DFT results

Calculations on CdBiS2I (C2/m) with DFT-PBEsol yield a lowest optical phonon at the zone centre (negative if imaginary) of 32.02 cm⁻¹, a mean electronic relative permittivity of 10.04 and a long-wavelength refractive index (mean over directions) of 3.168. With DFT-r2SCAN, we obtain for IrPtCuGa (F-43m) a permittivity at 633 nm (ε1) of -2.0 and a permittivity at 633 nm (ε2) of 19. With r²SCAN+DMFT at 600 K with a fixed double counting, we obtain for Hf3MnN (Cmcm) (double counting: fixed, kelvin: 600) a magnetic ions' share of the states at the poorer edge of the gap by DMFT, taken as 0 if there is no gap or a wide band sets it of 0.00 %. With DFT-r2SCAN, we obtain for Pd2PtAgAu4 (P4/mmm) a unscreened plasma energy of free electrons of 6.30 eV, a least unscreened plasma energy over polarisations of 5.90 eV, a lowest plasmon of 22.27 eV, a plasmonic quality −ε1/ε2 at 633 nm of 0.59, a sunlight absorbed by an opaque piece of 34 % and a daylight through a 10 nm film of 32 %.